DFT results

tetragonal PdF₂ / PBEsol / conventional cell volume (6 atoms) 80.13 Å³
Sc₃Cu₂Cd (P4/mmm, No. 123) / HSE06 / conventional cell volume (Z = 1) 113.7 Å³
Cu₂CdSiS₄ (Pmc2₁, No. 26) / HSE06 / cell volume V (32 atoms) 622.7 Å³ / volume per atom 19.46 Å³
Mg5SnO4(BO3)2 (C2/m) / r2SCAN / unit-cell volume 1416 Å³ / number of atoms in the cell 144
Na₃La(O₂)₃ (P1, No. 1) / r2SCAN / volume of the conventional unit cell (Z = 4) 504.0 Å³ / volume per atom 12.60 Å³
Ni₂WTe₂ (Pnma, No. 62) / r2SCAN / conventional cell volume 404.8 Å³ / number of atoms in the cell 20 / volume per atom 20.24 Å³
Ba₂Mg₆In (P3̄m1, No. 164) / r²SCAN+D4+SOC / cell volume V 271.5 Å³ / number of formula units Z 1
wurtzite GaSb / PET-OMat-S+D3(BJ) (machine-learned potential) / unit cell volume 115.3 Å³ / number of atoms in the cell 4 / volume per atom 28.83 Å³
SbB₃O₆ (P1, No. 1) / PBE / volume of the unit cell 619.6 Å³ / number of atoms in the cell 20
ZrCu2Ag3 (Imm2) / PBEsol / unit cell volume 188.9 Å³ / number of atoms in the cell 12
InTe₂O₅F (C222₁, No. 20) / r2SCAN / conventional cell volume 1063 Å³ / number of atoms in the cell 72
LiSiSe2 (P-1) / r2SCAN / volume of the conventional unit cell 559.2 Å³ / number of atoms in the cell 24
AlGa₃Sn₄Te₄ (Pm, No. 6) / HSE06+D3(BJ) / unit-cell volume 369.5 Å³ / number of formula units Z 1 / volume per atom 30.79 Å³
Cs₂Ti₃O₇ (P4̄2₁m, No. 113) / r2SCAN / cell volume 473.5 Å³ / number of formula units Z 2
GeSi3O8 (P-4) / r2SCAN / conventional cell volume (12 atoms) 180.2 Å³
Zn₂In₃MnS₈ (R3̄m, No. 166) / r2SCAN / unit-cell volume (hexagonal axes, 42 atoms) 872.5 Å³